Calculated properties

Calculations on Rh5Mg2SiP2 in #127 with r²SCAN yield a distance to the convex hull of 94 meV/atom, a cohesive energy per atom of 4.94 eV atom⁻¹, a N(EF) of 0.30 per eV per atom, a band value of the electronic specific heat coefficient of 7.2 mJ/(mol K²) and a density of 7.68 g/cm³.
With r²SCAN, we obtain for PdNb4 in #12 a distance to the convex hull of 70 meV/atom, a cohesive energy per atom of 6.05 eV atom⁻¹, a N(EF) of 0.86 per eV per atom, a band value of the electronic specific heat coefficient of 10.20 mJ/(mol K²) and a density of 9.19 g/cm³.
Calculations on Rh3NiSr4O12 in #229 with r2SCAN+U yield a distance to the convex hull of 41 meV/atom, a N(EF) of 0.29 per eV per atom, a band value of the electronic specific heat coefficient of 13.8 mJ/(mol K²) and a density of 6.21 g/cm³.
Calculations on Ti6Ge2Si in #189 with r²SCAN yield a distance to the convex hull of 0.0 meV/atom, a cohesive energy per atom of 5.21 eV atom⁻¹, a N(EF) of 0.47 per eV per atom, a band value of the electronic specific heat coefficient of 9.99 mJ/(mol K²) and a density of 5.29 g/cm³.
With r²SCAN, we obtain for Fe4DySi2 in #58 a distance to the convex hull of 21 meV/atom, a N(EF) of 0.42 per eV per atom, a band value of the electronic specific heat coefficient of 6.93 mJ/(mol K²), a density of 7.40 g/cm³ and a total moment (4f moments not included) of 9.14 μB per formula unit.
Calculations on Hf2CS MAX phase with r²SCAN yield a distance to the convex hull of 0.0 meV/atom, a cohesive energy per atom of 7.31 eV atom⁻¹, a N(EF) of 0.14 per eV per atom, a band value of the electronic specific heat coefficient of 1.36 mJ/(mol K²), a density of 11.21 g/cm³ and an energy of formation including the spin-orbit interaction of -1.486 eV atom⁻¹.
Calculations on Ga3Au3Ca in #11 with r²SCAN yield a distance to the convex hull of 38 meV/atom, a cohesive energy per atom of 3.44 eV atom⁻¹, a N(EF) of 0.36 per eV per atom, a band value of the electronic specific heat coefficient of 5.88 mJ/(mol K²), a density of 10.35 g/cm³ and an energy of formation including the spin-orbit interaction of -0.477 eV atom⁻¹.
With r²SCAN, we obtain for Ag5Mg7Ca in #44 a distance to the convex hull of 30 meV/atom, a cohesive energy per atom of 2.36 eV atom⁻¹, a N(EF) of 0.37 per eV per atom, a band value of the electronic specific heat coefficient of 11.2 mJ/(mol K²) and a density of 4.66 g/cm³.
With r²SCAN, we obtain for Ga3ZnCa in #107 a distance to the convex hull of 14 meV/atom, a cohesive energy per atom of 2.84 eV atom⁻¹, a N(EF) of 0.18 per eV per atom, a band value of the electronic specific heat coefficient of 2.15 mJ/(mol K²) and a density of 5.47 g/cm³.
Calculations on BaRhBi3 in I4mm with r2SCAN+rVV10 yield a distance to the convex hull of 71 meV/atom, a cohesive energy per atom of 3.66 eV atom⁻¹, a N(EF) of 0.61 per eV per atom, a band value of the electronic specific heat coefficient of 7.20 mJ/(mol K²), a density of 9.72 g/cm³ and an energy of formation including the spin-orbit interaction of -0.487 eV atom⁻¹.
Calculations on PtCoTi3 in #11 with r²SCAN yield a distance to the convex hull of 122 meV/atom, a cohesive energy per atom of 5.42 eV atom⁻¹, a N(EF) of 0.66 per eV per atom, a band value of the electronic specific heat coefficient of 7.75 mJ/(mol K²), a density of 8.78 g/cm³ and an energy of formation including the spin-orbit interaction of -0.531 eV atom⁻¹.
With r²SCAN, we obtain for Mg2La3 in #139 a distance to the convex hull of 11 meV/atom, a cohesive energy per atom of 3.14 eV atom⁻¹, a N(EF) of 0.93 per eV per atom, a band value of the electronic specific heat coefficient of 11.00 mJ/(mol K²) and a density of 4.68 g/cm³.